* SrCaSb4 (space group Pm): r2SCAN+rVV10 absolute value of the nuclear quadrupole coupling constant of calcium 0.960 MHz, highest zero-field quadrupole resonance frequency of the Ca nuclei 0.205 MHz